DFT results

crystal & symmetry & functional & result \\
\hline
rubidium lanthanum sulfide RbLaS2 & R-3m & r2SCAN+rVV10 & volume of the unit cell (hexagonal axes, 12 atoms) 364.7 Å³ \\
copper tantalum oxide Cu3Ta2O8 & P-1 & r2SCAN+U & volume of the unit cell (13 atoms) 149.9 Å³ \\